First-principles data

Calculations on trigonal Ti3SBr4Cl3 in P3 with r2SCAN+U+rVV10 yield an exfoliation energy (E_exf) of 13.2 meV/Å^2, a layer exfoliation energy (ΔE_exf) of 55 meV per atom, a vacuum level difference between the two sides of the monolayer of 0.26 eV, a net magnetisation M of the isolated layer of 3 μB per formula unit and an out-of-plane distance between a layer's outermost nuclei of 2.99 Å. Calculations on 2H-tungsten(IV) sulfide with vdW-DF3-opt2 yield an exfoliation energy (E_exf) of 23.8 meV/Å^2. With r2SCAN+rVV10, we obtain for VTeS in R-3m an exfoliation energy (E_exf) of 21.4 meV/Å^2, a layer exfoliation energy (ΔE_exf) of 74 meV per atom, a N(EF) of the monolayer of 0.29 per eV per atom, an energy overlap between the valence and conduction bands of a single layer of 0.68 eV and a vacuum level difference between the two sides of the monolayer of 0.84 eV. Calculations on monoclinic LaPSe4 in P21/m with r2SCAN+rVV10 yield an exfoliation energy (E_exf) of 14.6 meV/Å^2, a layer exfoliation energy (ΔE_exf) of 57 meV per atom, an ionisation energy of the monolayer of 6.29 eV, a monolayer electron affinity χ of 4.42 eV and an out-of-plane distance between a layer's outermost nuclei of 5.82 Å. Calculations on C12H10Cu3N36O2 in P-1 with r2SCAN+rVV10 yield an exfoliation energy (E_exf) of 39.7 meV/Å^2, a layer exfoliation energy (ΔE_exf) of 53 meV per atom, an ionisation energy of the monolayer of 7.27 eV and a monolayer electron affinity χ of 5.63 eV. Calculations on rhombohedral tantalum(IV) selenide in R3m with r2SCAN+rVV10 yield an exfoliation energy (E_exf) of 22.1 meV/Å^2, a layer exfoliation energy (ΔE_exf) of 76 meV per atom and an ionisation energy of the monolayer of 5.69 eV. Calculations on trigonal AuPt2Bi2Te4 in P-3m1 with r2SCAN+rVV10 yield an exfoliation energy (E_exf) of 45.8 meV/Å^2 and an exfoliation energy E_exf (dispersion term omitted) of 21.3 meV/Å^2. With r2SCAN+rVV10, we obtain for monoclinic USe2Cl2 in C2/m an exfoliation energy (E_exf) of 14.4 meV/Å^2 and an exfoliation energy E_exf (dispersion term omitted) of 2.76 meV/Å^2. Calculations on monoclinic SrHPO3·H2O in P21/c with r2SCAN+rVV10 yield an exfoliation energy (E_exf) of 28.6 meV/Å^2, a layer exfoliation energy (ΔE_exf) of 46 meV per atom, an E_exf (unrelaxed layer) of 41.6 meV/Å^2, an ionisation energy of the monolayer of 7.30 eV and a monolayer electron affinity χ of 0.75 eV. With r2SCAN+rVV10, we obtain for orthorhombic EuN2H14B2 in Pbcn an exfoliation energy (E_exf) of 18.0 meV/Å^2, a layer exfoliation energy (ΔE_exf) of 25 meV per atom, an ionisation energy of the monolayer of 1.81 eV, a monolayer electron affinity χ of 0.73 eV and a net magnetisation M of the isolated layer of 7 μB per formula unit. With r2SCAN+rVV10, we obtain for Ba8Rh3Se in R-3m an exfoliation energy (E_exf) of 33.6 meV/Å^2, a layer exfoliation energy (ΔE_exf) of 202 meV per atom, a N(EF) of the monolayer of 1.23 per eV per atom, a work function of the layer of 2.42 eV and an out-of-plane distance between a layer's outermost nuclei of 3.37 Å. Calculations on triclinic Zr2Te4O11Br2 in P-1 with r2SCAN+rVV10 yield an exfoliation energy (E_exf) of 32.7 meV/Å^2, a layer exfoliation energy (ΔE_exf) of 69 meV per atom and an E_exf (unrelaxed layer) of 41.2 meV/Å^2. With r2SCAN+rVV10, we obtain for monoclinic InScBr4 in C2/m an exfoliation energy (E_exf) of 12.4 meV/Å^2, a layer exfoliation energy (ΔE_exf) of 66 meV per atom, an ionisation energy of the monolayer of 5.98 eV and a monolayer electron affinity χ of 4.40 eV. With r2SCAN+rVV10, we obtain for orthorhombic CeS3 in Cmcm an exfoliation energy (E_exf) of 15.7 meV/Å^2, a layer exfoliation energy (ΔE_exf) of 43 meV per atom, an exfoliation energy from a more stable stacking of 17.7 meV/Å^2 and an ionisation energy of the monolayer of 6.42 eV. Calculations on rhombohedral In2ScSe4 in R-3m with r2SCAN+rVV10 yield an exfoliation energy (E_exf) of 18.9 meV/Å^2 and an exfoliation energy E_exf (dispersion term omitted) of 5.62 meV/Å^2. Calculations on monoclinic MoTaS4 in Pm with r2SCAN+rVV10 yield an exfoliation energy (E_exf) of 24.3 meV/Å^2, a layer exfoliation energy (ΔE_exf) of 75 meV per atom and an ionisation energy of the monolayer of 6.24 eV.